Calculated properties

compound	space group	system	method	average nearest-neighbor outward relaxation at the defect site [angstrom]	maximum host-atom displacement Δr_max [angstrom]
β-LiPb	-	neutral Li antisite on the Pb site, supercell of 32 atoms	DFT (r2SCAN)	0.024	0.092
rhombohedral Li₂CaPbCl₆	R3, No. 146	neutral Ca antisite on the Li site (site 2 of 2), supercell of 30 atoms	hybrid DFT (HSE06)	0.068	0.968
orthorhombic Pb₄SnS₃Se₂	Imm2, No. 44	neutral Pb antisite on the Se site (next to 6 Pb), supercell of 30 atoms	DFT (r2SCAN)	0.054	0.140
tetragonal CsCuF₃	I4/mcm, No. 140	neutral F-site vacancy (6-fold site), supercell of 30 atoms	DFT (r2SCAN)	0.097	0.130
monoclinic Sn₂Sb₂Te₅	Cm, No. 8	neutral Sb-site vacancy (site 1 of 2), supercell of 36 atoms	DFT (PBEsol)	0.036	0.569
orthorhombic ordered WS₁.₅Se₀.₅	Imm2, No. 44	neutral Se antisite on the W site (next to 4 S and 2 Se), supercell of 24 atoms	r2SCAN+D3(BJ)	0.067	0.118
orthorhombic Mn₅Co₆Ge	Immm, No. 71	neutral Mn-site vacancy (site 1 of 3), supercell of 24 atoms	DFT (r2SCAN)	-0.122	0.190
In5AlP5As	Pm	neutral Al-on-In antisite (site 5 of 5), 24-atom cell	DFT (r2SCAN)	-0.130	0.149
cubic Mg₂LaAg	F4̄3m, No. 216	neutral Ag-site vacancy, supercell of 64 atoms	DFT (r2SCAN)	-0.027	0.200
hexagonal LaHBr₂	P6₃/mmc, No. 194	neutral La-site vacancy, supercell of 32 atoms	r2SCAN+D3(BJ)	-0.700	2.760
tetragonal Rh₃Al	P4/mbm, No. 127	neutral Rh-site vacancy (13-fold site), supercell of 32 atoms	DFT (r2SCAN)	-0.037	0.099
tetragonal AgCuZn₂	I4̄m2, No. 119	neutral Ag antisite on the Zn site (site 1 of 2), supercell of 36 atoms	DFT (r2SCAN)	0.036	0.070